DFT results

With DFT-r2SCAN, we obtain for GePbPt₄Y₂ (P3̄m1) (1 + 1 superlattice) a density of 12.89 g/cm³, a mean distance to the nearest neighbour of 2.777 Å, a lattice constant a of 4.479 Å, a lattice constant c of 9.175 Å, a mean distance from Pb to its 6 nearest neighbours of 2.755 Å and a mean distance from Ge to its 6 nearest neighbours of 2.687 Å. Calculations on Bi₂LaMg (P4/mmm) with r²SCAN+rVV10 yield an absorption of a small sphere in water (400 to 700 nm) of 22 μm²/μm³ and an absorption of a small sphere in water (700 to 1350 nm) of 5.0 μm²/μm³.